DFT results

With r²SCAN+U+rVV10, we obtain for monoclinic Ti2SnO4 in P21/c a volume of the unit cell of 334.0 Å³, a number of atoms in the cell of 28 and a volume per atom of 11.93 Å³. With DFT (PBEsol), we obtain for Ga2NP in P3m1 a unit-cell volume of 62.05 Å³ and a number of atoms in the cell of 4.